First-principles data

C6H8N8O8 [C2/m, No. 12], at 6 GPa | rVV10 (remark: doubtful: the cell isn't fully relaxed) | conduction-band effective mass 1.19 mₑ
AlIn6P4As3 [R3m, No. 160] | HSE06 | conduction-band effective mass 0.07 mₑ
Tl2HgSnS4 (thallium mercury tin sulfide) [C2, No. 5] | HSE06 (remark: doubtful) | conduction-band effective mass 0.53 mₑ
lithium peroxide (Li2O2) [Immm, No. 71] | r2SCAN | conduction-band effective mass 0.77 mₑ
Mg4CdZnS6 (magnesium cadmium zinc sulfide) [P2/m, No. 10] | r2SCAN | conduction-band effective mass 0.33 mₑ
KAgF6 (potassium silver fluoride) [R-3m, No. 166] | r²SCAN+D4 (remark: doubtful) | conduction-band effective mass 2.69 mₑ
K3LaNp2Te6 [C2/m] | r²SCAN+rVV10 | conduction-band effective mass 0.53 mₑ
LuInAl2O6 (lutetium indium aluminum oxide) [P-3m1, No. 164] | r²SCAN+rVV10 | conduction-band effective mass 0.40 mₑ
Ca4Zn3F14 (calcium zinc fluoride) [P-62m, No. 189] | r2SCAN | conduction-band effective mass 0.59 mₑ
CaSbAsO6 [P-31m, No. 162] | LDA | conduction-band effective mass 0.46 mₑ
LaAc(BO3)2 [C2/c] | r2SCAN | conduction-band effective mass 1.20 mₑ
Y2H2ClI3 [P3m1, No. 156] | r²SCAN+rVV10 | conduction-band effective mass 0.96 mₑ